Computed values

[r2SCAN+rVV10] P4mm BaTiO3(110) on I-42d CuInS2(110): work of separation = 1.21 J/m2, shortest distance across the interface = 2.24 Å, interface dipole potential = -1.11 eV
[r2SCAN] BaTaS3 in P63/mmc (remark: has imaginary modes; without LO-TO splitting): highest optical phonon frequency at Γ = 393 cm-1
[r2SCAN] pyrochlore Hg2Nb2O7 (331) surface (remark: may be polar): surface formation energy = 1.02 J/m2
[HSE06+SOC] AgCuZnGeTe4 in #82, mobile holes (h⁺): Seebeck coefficient S at T = 900 K and doping concentration 1e+18 cm⁻³ = -48 μV K⁻¹, Seebeck coefficient S at T = 900 K and doping concentration 1e+19 cm⁻³ = 36 μV K⁻¹, Seebeck coefficient S at T = 900 K and doping concentration 1e+20 cm⁻³ = 187 μV K⁻¹, Seebeck coefficient S at T = 900 K and doping concentration 1e+21 cm⁻³ = 85 μV K⁻¹